Computed values

wurtzite zinc monoxide (P63mc, hexagonal) by SCAN (remark: doubtful: it includes the strain energy of another functional's geometry) -> energy relative to the rocksalt structure -122.3 meV/atom
wurtzite magnesium selenide (P63mc, hexagonal) by LDA (remark: doubtful: it includes the strain energy of another functional's geometry) -> energy relative to the rocksalt structure 52.25 meV/atom